MgBa₂B₆O₁₂ (space group R3̄), nitrogen substituting for oxygen (N_O), site 18f at 0.05 0.22 0.41, in the growth that favours it most by r²SCAN with HSE06 band edges → defect formation enthalpy with the Fermi energy at midgap 1.63 eV
AuLaBaTeSe₂ (space group Cmcm), nitrogen substituting for tellurium (N_Te), in the growth that favours it most by r²SCAN+rVV10 with HSE06 band edges → defect formation enthalpy with the Fermi energy at midgap 2.97 eV
ferroelectric LiNbO3 (space group R3c), Ti on Li's site, in the growth that favours it most by r²SCAN with HSE06 band edges (remark: further charges may be stable) → defect formation enthalpy with the Fermi energy at midgap -3.72 eV
GaScSr₂O₅ (space group Ima2), interstitial hydrogen atom (Hᵢ), in the growth that favours it most by r²SCAN with HSE06 band edges → defect formation enthalpy with the Fermi energy at midgap 0.86 eV
Hg₂GeO₄ (space group Fddd), oxygen vacancy (V_O), in equilibrium with the phases into which the crystal would decompose by r²SCAN+rVV10 with HSE06 band edges (remark: further charges may be stable) → defect formation enthalpy with the Fermi energy at midgap 0.82 eV
Li7NbO6 (space group R3), Li vacancy, site 9b at 0.02 0.73 0.56, in the growth that favours it most by r²SCAN with HSE06 band edges (remark: further charges may be stable; The perfect crystal gains by a distortion that a defect or a carrier set off in another calculation, so it is probably unstable at 0 K, and these numbers are for the undistorted form) → defect formation enthalpy with the Fermi energy at midgap -0.04 eV
Ag₅PO₄Se (space group P4/nmm), carbon substituting for oxygen (C_O), in the growth that favours it most by r²SCAN with HSE06 band edges (remark: further charges may be stable) → defect formation enthalpy with the Fermi energy at midgap 5.22 eV
Sc2GeSe4 (space group Fd-3m), Se on Ge's site, in the growth that favours it most by r²SCAN+rVV10 with HSE06 band edges (remark: further charges may be stable) → defect formation enthalpy with the Fermi energy at midgap 1.27 eV